Computed values

Cd₄Hg₂Se₄TeS in Cm was studied in DFT (r2SCAN), where its unit cell volume equals 706.6 Å³ and its number of formula units Z equals 2.